Computed values

MgRh2Te [P4/mmm, No. 123]
functional: r²SCAN
remark: metallic, and in good metals electrons carry most of the heat
bulk over shear modulus: 2.86
longitudinal sound speed: 4.82 km/s
transverse sound speed: 2.36 km/s
mean sound speed: 2.65 km/s
Debye temperature: 312 K
minimum lattice thermal conductivity: 0.83 W/(m K)

RbLiPdCl6 [P312]
functional: r²SCAN+rVV10 shifted to the HSE06 gap
refractive index at 589 nm (across c): 2.16
refractive index at 589 nm (along c): 2.06